Calculated properties

Sr3LaP3 in P2_13, CB electrons by HSE06+SOC → Seebeck coefficient S at T = 300 K and doping concentration 1e+18 cm⁻³ -588 μV/K, Seebeck coefficient S at T = 300 K and doping concentration 1e+19 cm⁻³ -392 μV/K, Seebeck coefficient S at T = 300 K and doping concentration 1e+20 cm⁻³ -209 μV/K, Seebeck coefficient S at T = 300 K and doping concentration 1e+21 cm⁻³ -94 μV/K
MgHg2Te3 in Cc, CB electrons by r2SCAN+SOC (remark: The undoped crystal's own electrons and holes change the coefficient by 10 μV/K or more up to 10¹⁸ per cm³ at 900 K, and the second set's often at heavier doping and lower temperature too. Those values hang on the gap, and on giving electrons and holes the same relaxation time. r2SCAN usually makes a gap too narrow. HSE06 gives these bands a gap of 0.77 eV) → Seebeck coefficient S at T = 300 K and doping concentration 1e+18 cm⁻³ -157 μV/K, Seebeck coefficient S at T = 300 K and doping concentration 1e+19 cm⁻³ -52 μV/K
thortveitite-type indium disilicate, CB electrons by r2SCAN+SOC → Seebeck coefficient S at T = 300 K and doping concentration 1e+18 cm⁻³ -370 μV/K, Seebeck coefficient S at T = 300 K and doping concentration 1e+19 cm⁻³ -183 μV/K, Seebeck coefficient S at T = 300 K and doping concentration 1e+20 cm⁻³ -54 μV/K
ZnIn3AsSe4 in P1, p-type carriers by HSE06+SOC → Seebeck coefficient S at T = 300 K and doping concentration 1e+18 cm⁻³ 472 μV/K, Seebeck coefficient S at T = 300 K and doping concentration 1e+19 cm⁻³ 284 μV/K, Seebeck coefficient S at T = 300 K and doping concentration 1e+20 cm⁻³ 132 μV/K, Seebeck coefficient S at T = 300 K and doping concentration 1e+21 cm⁻³ 44 μV/K
Ag2GeS3 in Cc, CB electrons by r2SCAN+SOC (remark: The undoped crystal's own electrons and holes change the coefficient by 10 μV/K or more up to 10¹⁸ per cm³ at 900 K, and the second set's often at heavier doping and lower temperature too. Those values hang on the gap, and on giving electrons and holes the same relaxation time. r2SCAN usually makes a gap too narrow. HSE06 gives these bands a gap of 1.54 eV) → Seebeck coefficient S at T = 300 K and doping concentration 1e+18 cm⁻³ -270 μV/K, Seebeck coefficient S at T = 300 K and doping concentration 1e+19 cm⁻³ -106 μV/K, Seebeck coefficient S at T = 300 K and doping concentration 1e+20 cm⁻³ -30 μV/K
Fe(C4H4N8)(SCN)2·2H2O in P-1, CB electrons by HSE06+SOC (remark: The electrons are so heavy that they may hop rather than move in bands, which the calculation assumes) → Seebeck coefficient S at T = 300 K and doping concentration 1e+18 cm⁻³ -718 μV/K, Seebeck coefficient S at T = 300 K and doping concentration 1e+19 cm⁻³ -520 μV/K, Seebeck coefficient S at T = 300 K and doping concentration 1e+20 cm⁻³ -322 μV/K, Seebeck coefficient S at T = 300 K and doping concentration 1e+21 cm⁻³ -120 μV/K
CdBeS2 in I-42d, p-type carriers by r2SCAN+SOC → Seebeck coefficient S at T = 300 K and doping concentration 1e+18 cm⁻³ 527 μV/K, Seebeck coefficient S at T = 300 K and doping concentration 1e+19 cm⁻³ 336 μV/K, Seebeck coefficient S at T = 300 K and doping concentration 1e+20 cm⁻³ 182 μV/K, Seebeck coefficient S at T = 300 K and doping concentration 1e+21 cm⁻³ 81 μV/K
ordered In0.5Ga0.5O in R-3m, p-type carriers by HSE06+SOC → Seebeck coefficient S at T = 300 K and doping concentration 1e+18 cm⁻³ 151 μV/K, Seebeck coefficient S at T = 300 K and doping concentration 1e+19 cm⁻³ 140 μV/K, Seebeck coefficient S at T = 300 K and doping concentration 1e+20 cm⁻³ 33 μV/K
RhPS4 in P-1, p-type carriers by r2SCAN+SOC (remark: The undoped crystal's own electrons and holes change the coefficient by 10 μV/K or more up to 10¹⁸ per cm³ at 900 K, and the second set's often at heavier doping and lower temperature too. Those values hang on the gap, and on giving electrons and holes the same relaxation time. r2SCAN usually makes a gap too narrow. HSE06 gives these bands a gap of 2.11 eV) → Seebeck coefficient S at T = 300 K and doping concentration 1e+18 cm⁻³ 682 μV/K, Seebeck coefficient S at T = 300 K and doping concentration 1e+19 cm⁻³ 484 μV/K, Seebeck coefficient S at T = 300 K and doping concentration 1e+20 cm⁻³ 289 μV/K, Seebeck coefficient S at T = 300 K and doping concentration 1e+21 cm⁻³ 114 μV/K
Sr2Sb2O2Te3 in C2/m, p-type carriers by r2SCAN+SOC (remark: The undoped crystal's own electrons and holes change the coefficient by 10 μV/K or more up to 10¹⁹ per cm³ at 600 K and up to 10¹⁹ at 900 K, and the second set's often at heavier doping and lower temperature too. Those values hang on the gap, and on giving electrons and holes the same relaxation time. r2SCAN usually makes a gap too narrow. HSE06 gives these bands a gap of 0.53 eV) → Seebeck coefficient S at T = 300 K and doping concentration 1e+18 cm⁻³ 335 μV/K, Seebeck coefficient S at T = 300 K and doping concentration 1e+19 cm⁻³ 161 μV/K, Seebeck coefficient S at T = 300 K and doping concentration 1e+20 cm⁻³ 77 μV/K
potassium arsenide in P6_3/mmc, p-type carriers by HSE06+SOC (remark: The holes are so heavy that they may hop rather than move in bands, which the calculation assumes) → Seebeck coefficient S at T = 300 K and doping concentration 1e+18 cm⁻³ 829 μV/K, Seebeck coefficient S at T = 300 K and doping concentration 1e+19 cm⁻³ 630 μV/K, Seebeck coefficient S at T = 300 K and doping concentration 1e+20 cm⁻³ 432 μV/K, Seebeck coefficient S at T = 300 K and doping concentration 1e+21 cm⁻³ 235 μV/K
Zn4InAs3 in R-3m, CB electrons by r2SCAN+SOC (remark: The undoped crystal's own electrons and holes change the coefficient by 10 μV/K or more up to 10²¹ per cm³ at 300 K, up to 10²¹ at 600 K and up to 10²¹ at 900 K, and the second set's often at heavier doping and lower temperature too. Those values hang on the overlap, and on giving electrons and holes the same relaxation time. r2SCAN can close a real gap. HSE06 gives these bands no gap) → Seebeck coefficient S at T = 300 K and doping concentration 1e+18 cm⁻³ -6 μV/K, Seebeck coefficient S at T = 300 K and doping concentration 1e+19 cm⁻³ -6 μV/K, Seebeck coefficient S at T = 300 K and doping concentration 1e+20 cm⁻³ -6 μV/K, Seebeck coefficient S at T = 300 K and doping concentration 1e+21 cm⁻³ -10 μV/K